Task: estimate the PET-OMat-S+D3(BJ) (machine-learned potential) result for monoclinic TiO2 (titanium(IV) oxide) in P21/c.
Answer: cell volume 590.7 Å³ and number of atoms in the cell 24

Task: estimate the PBEsol result for monoclinic cesium lead chloride Cs2PbCl4 in C2/m.
Answer: cell volume (Z = 2) 475.8 Å³

Task: estimate the r2SCAN result for tetragonal yttrium titanium germanide YTiGe in P4/nmm.
Answer: cell volume 126.0 Å³ and number of formula units Z 2

Q: What does LDA give for Ga4AlP3Sb2 in R3m?
A: The cell volume (hexagonal axes) is 685.8 Å³ and the number of formula units Z is 3.

Task: estimate the r2SCAN result for trigonal magnesium cadmium zinc selenide Mg3CdZn2Se6 in P3m1.
Answer: cell volume (12 atoms) 305.3 Å³ and volume per atom 25.44 Å³

Q: What does PBEsol give for Ga3O4Cl in P4/mmm?
A: The cell volume is 100.3 Å³ and the number of formula units Z is 1.

Task: estimate the r2SCAN result for monoclinic As3PRu2 in Pm.
Answer: cell volume (6 atoms) 97.68 Å³ and volume per atom 16.28 Å³

Q: What does LDA give for tetragonal barium lead hafnium oxide BaPbHf2O6 in P4/mmm?
A: The cell volume is 136.2 Å³, the number of atoms in the cell is 10 and the volume per atom is 13.62 Å³.

Task: estimate the LDA result for hexagonal strontium silver arsenide SrAgAs in P63/mmc.
Answer: cell volume 139.7 Å³ and number of atoms in the cell 6

Q: What does r2SCAN give for hexagonal barium technetium oxide Ba5Tc6O18 in P-6m2?
A: The cell volume is 397.6 Å³ and the number of atoms in the cell is 29.

Task: estimate the r2SCAN+rVV10 result for monoclinic palladium platinum phosphide PdPtP4 in P2/m.
Answer: cell volume 96.00 Å³ and number of formula units Z 1

Task: estimate the LDA result for tetragonal gallium aluminum phosphide GaAlP2 in P-4m2.
Answer: cell volume 79.64 Å³ and number of formula units Z 1

Task: estimate the r2SCAN+D3(BJ)-ATM result for monoclinic Ca2O3S3 in C2.
Answer: cell volume 273.4 Å³ and number of atoms in the cell 16

Q: What does r2SCAN+D4 give for monoclinic H6HgSi2 in P21/c?
A: The cell volume (Z = 2) is 260.3 Å³.

Task: estimate the r2SCAN+rVV10 result for hexagonal Ga2SSe in P-6m2.
Answer: cell volume (8 atoms) 184.7 Å³

Q: What does r2SCAN give for tetragonal HfTiMoPt intermetallic in I4/mmm?
A: The cell volume is 269.7 Å³ and the number of formula units Z is 4.